## orthorhombic PtCoGe2 (Pmc2_1, No. 26)
r²SCAN results
enthalpy of formation: -0.30 eV atom⁻¹

## monoclinic Sc6GeS3 (P2_1/m, No. 11)
r²SCAN results
enthalpy of formation: -1.46 eV atom⁻¹